Simulation summary

- Y4RuCo [I422]: r²SCAN+rVV10 cell volume 283.6 Å³, number of atoms in the cell 12
- V₂La₅O₁₂ [C2]: r²SCAN+U unit cell volume (38 atoms) 572.7 Å³